Computed values

FeNi2Zn (I4/mmm) | r²SCAN | total spin moment 4.14 μB per formula unit
manganese tetraboride (P2₁/c) | B3LYP (remark: in its own antiferromagnetic order) | total spin moment 0.00 μB per formula unit
HfNI (R-3m) | r2SCAN+D3 | total spin moment 0.00 μB per formula unit
Ca₄OsN₄ (P1̄) | r²SCAN | total spin moment 0.00 μB per formula unit
YZr₉O₂₀ (P1) | r²SCAN | total spin moment 1.00 μB per formula unit
Sc₅HfMn₄ (P4/mmm) | r2SCAN+rVV10 (remark: another spin order may be lower) | total spin moment 12.87 μB per formula unit
AgInGeSe₄ (I4̄) | HSE06 | total spin moment 0.00 μB per formula unit
tetradymite-type Hf₂PTe₂ (R3̄m) | r2SCAN+D4 | total spin moment 0.00 μB per formula unit
HfWN2 (P4/mmm) | r²SCAN (remark: the magnetic order is undecided) | total spin moment 0.00 μB per formula unit
Rb₂MnF₅ (P4/mmm) | B3PW91 (remark: not the ground state) | total spin moment 4.0 μB per formula unit
Zr₃As (Cmcm) | r²SCAN | total spin moment 0.00 μB per formula unit
Tl4SiS4 (Cc) | HSEsol | total spin moment 0.00 μB per formula unit